[r2SCAN] Ba2Rh3IrSb4 in P-4m2: net moment = 0.00 μB per atom
[r2SCAN+U] MnV5(PO4)6 in P1: elastic constant (C11) = 150 GPa, elastic constant (C12) = 112 GPa, elastic constant (C13) = 106 GPa, elastic constant (C22) = 197 GPa, elastic constant (C23) = 115 GPa, elastic constant (C33) = 232 GPa
[r2SCAN] Zr2IrSi2 in P4/mbm: states at the Fermi level = 0.45 per eV per atom
[r2SCAN+U] FeB2O4 in P-1, at 300 K: frequency below which heat is carried in 100 nm grains (50%) = 161 cm-1, frequency below which heat is carried in 100 nm grains (90%) = 566 cm-1
[r2SCAN+SOC] HgCPN in P21/m (remark: doubtful: it includes the strain energy of another functional's geometry): energy of formation = 0.26 eV per atom
[r2SCAN] Zr4GeSi3 in Pm: mean Bader charge (Zr) = 1.34 e, mean Bader charge (Ge) = -1.36 e, mean Bader charge (Si) = -1.34 e
[r2SCAN+rVV10] RbHoSnI6 in P312: mean electron mass = 2.60 electron masses
[r2SCAN with spin–orbit coupling] scheelite-type AgTcO4 in I41/a, holes: Seebeck coefficient at 300 K (doping 1e+18 per cm³) = 780 μV/K, Seebeck coefficient at 300 K (doping 1e+19 per cm³) = 582 μV/K, Seebeck coefficient at 300 K (doping 1e+20 per cm³) = 384 μV/K, Seebeck coefficient at 300 K (doping 1e+21 per cm³) = 188 μV/K
[r2SCAN] Sc6Co5Cu in Immm: Curie temperature = 541 K, mean field temperature = 688 K, Curie Weiss temperature = 679 K
[r2SCAN] Hf5Ti2B2 in Pmn21: volume = 17.0 Å³ per atom
[r2SCAN] NaAlAsH in P63mc: lattice constant a = 3.985 Å, lattice constant c = 10.81 Å, density = 2.812 g/cm³, mean distance to the nearest neighbour = 2.053 Å, shortest distance from Al to its first shell of neighbours = 1.657 Å, longest distance from Al to its first shell of neighbours = 1.657 Å
[r2SCAN shifted to the HSE06 gap] SrAg2PuF8 in Pmmm: refractive index at long wavelengths = 1.65, electronic permittivity = 2.71, refractive index at 589 nm = 1.71, birefringence at long wavelengths = 0.031, birefringence at 589 nm = 0.055, onset of direct absorption at 1 per μm = 2.36 eV